DFT results

Task: estimate the GGA-PBEsol result for Ru2Al3 [I4/mmm].
Answer: Drude plasma energy (mean over directions) 4.305 eV, Drude plasma energy (in the basal plane) 4.838 eV, Drude plasma energy (along c) 2.965 eV, resistivity times mean free path, ρλ (mean over directions) 16.81 10⁻¹⁶ Ω m², resistivity times mean free path, ρλ (in the basal plane) 13.68 10⁻¹⁶ Ω m² and resistivity times mean free path, ρλ (along c) 31.02 10⁻¹⁶ Ω m²

Task: estimate the r²SCAN result for B1 scandium phosphide.
Answer: Drude plasma energy (mean over directions) 2.704 eV, resistivity times mean free path, ρλ (mean over directions) 49.02 10⁻¹⁶ Ω m², Poisson's ratio (Hill average) 0.222, longitudinal speed of sound in a polycrystal 7.638 km/s, transverse speed of sound in a polycrystal 4.565 km/s and elastic Debye temperature 565.6 K